{"formula": "AgGa6", "sg": "No. 123", "case": "neutral vacancy on the Ga sublattice (V_{Ga}) (8-fold site), 28-atom supercell, Ga-rich conditions", "xc": "PBEsol", "remark": "doubtful", "formation enthalpy [eV]": 0.43}
{"formula": "AgZnSb", "sg": "No. 39", "xc": "r²SCAN", "imaginary part of the interband dielectric function at 0.5 eV": 5.7, "imaginary part of the interband dielectric function at 0.75 eV": 9.4, "imaginary part of the interband dielectric function at 1 eV": 9.1, "imaginary part of the interband dielectric function at 1.25 eV": 9.3, "imaginary part of the interband dielectric function at 1.5 eV": 12, "imaginary part of the interband dielectric function at 2 eV": 29}
{"formula": "Ni3Au2Ga8", "sg": "No. 65", "xc": "r²SCAN", "reflectance at 450 nm [%]": 56, "reflectance at 550 nm [%]": 60, "reflectance at 633 nm [%]": 64, "reflectance at 650 nm [%]": 64}
{"formula": "KV2O4(IO3)3", "sg": "No. 46", "case": "at the r2SCAN geometry", "xc": "r²SCAN with independent particles and HSE06's gap, where absorption reaches 1 per μm", "calculated opt. band gap [eV]": 2.86}
{"formula": "NaBaInS3", "sg": "No. 63", "xc": "r²SCAN+rVV10", "V/N [Å3/atom]": 25.4}
{"formula": "YSc2AlN4", "sg": "No. 166", "case": "(10-10) in-plane biaxial strain of -0.8%", "xc": "r²SCAN", "V/N [Å3/atom]": 11.3}
{"formula": "NbNiAl", "sg": "No. 107", "xc": "r²SCAN", "Fermi-level DOS projected onto Nb 4d orbitals (per eV per Nb atom)": 0.63, "Fermi-level DOS projected onto Ni 3d orbitals (per eV per Ni atom)": 0.65, "Fermi-level DOS projected onto Al 3p orbitals (per eV per Al atom)": 0.15}
{"formula": "Cu2CdGeTeSe3", "sg": "Cm", "case": "Co on Cu's site, in the growth that favours it most", "xc": "r²SCAN+rVV10 with HSE06 band edges", "remark": "further charges may be stable", "formation energy (charge +1, Fermi level at VBM) [eV]": 0.28, "formation energy (charge 0, Fermi level at VBM) [eV]": 0.83, "formation energy (charge -1, Fermi level at VBM) [eV]": 2.48}
{"formula": "Tl2PbHgCl4", "sg": "C2/m", "xc": "r²SCAN+rVV10", "E(VB) − E(VB−1) [eV]": 1.30}
{"formula": "Bi3AsTe6", "sg": "R3m", "xc": "HSE06 with spin–orbit coupling", "electrical conductivity per relaxation time σ/τ of the undoped material at 300 K [×10¹⁸ per Ω m s]": 0.55, "electrical conductivity per relaxation time σ/τ of the undoped material at 600 K [×10¹⁸ per Ω m s]": 2.4, "electrical conductivity per relaxation time σ/τ of the undoped material at 900 K [×10¹⁸ per Ω m s]": 4.9}
{"formula": "Pd4InGa3", "sg": "R3", "xc": "r²SCAN", "G [GPa]": 47.3, "Young's modulus (Y) [GPa]": 127, "transverse contraction ratio": 0.35, "mass density [g/cc]": 9.98, "bulk modulus B [GPa]": 137, "universal anisotropy": 0.09}
{"formula": "Ti6Ru7Al16", "sg": "No. 225", "case": "99Ru Mössbauer spectrum", "xc": "r²SCAN", "average isomer shift relative to Ru metal [mm/s]": -0.13}